{"compound": "BaZrIrAl", "space_group": "F-43m", "method": "DFT (r2SCAN)", "volume [Å³/atom]": 20.7}
{"compound": "C2H8Li2N8O8", "space_group": "C2/c", "method": "r2SCAN+rVV10", "isochoric specific heat at 298 K [J/(g K)]": 1.24}
{"compound": "CaYPt2Ga4", "space_group": "Amm2", "method": "DFT (r2SCAN)", "bulk modulus [GPa]": 97}
{"compound": "LiTlNd2Mo4O16", "space_group": "C2/c", "system": "self-trapped electron", "method": "DFT (r2SCAN)", "trapping energy [eV]": 0.88, "level below conduction band [eV]": 1.95, "distortion energy [eV]": 1.07, "hopping barrier [eV]": 0.33}
{"compound": "ZrMo2B2", "space_group": "I4/mmm", "method": "SevenNet-0 (machine-learned potential)", "lowest optical phonon at the zone centre (negative if imaginary) [cm⁻¹]": 80.65}
{"compound": "Hf10Ga3Sb3", "space_group": "P-62m", "method": "DFT (r2SCAN)", "mean interband ε2 from 800 to 2500 nm": 29}
{"compound": "ScMn2BC", "space_group": "Cmcm", "method": "DFT (r2SCAN)", "permittivity at 633 nm (ε1)": 3.3, "permittivity at 633 nm (ε2)": 24}
{"compound": "K2Pt(CO3)2", "space_group": "C2/m", "method": "r2SCAN shifted to the HSE06 gap", "onset of direct absorption at 1 per μm [eV]": 4.77, "calculated onset above band gap [eV]": 1.60, "onset of direct absorption at 10 per μm [eV]": 6.11, "direct absorption at 589 nm [per μm]": 0.00, "efficiency of an ideal solar cell 0.5 μm thick by direct absorption [%]": 0.2}